When ordered HfS0.5Se1.25Te0.25 (P3m1) is calculated with HSE06+D3(BJ), the calculated energy gap is 0.0 eV.
When Ba2PdAg (P21/m) is calculated with r2SCAN, the electric field gradient V_zz at Pd is 4.99 ×10²¹ V/m², the palladium electric field gradient (EFG) asymmetry parameter is 0.11, the size of the Pd NMR quadrupolar coupling C_Q is 79.7 MHz, the maximum palladium nuclear quadrupole resonance (NQR) frequency is 23.8 MHz, the electric field gradient V_zz at Ag is 8.06 ×10²¹ V/m² and the silver electric field gradient (EFG) asymmetry parameter is 0.48.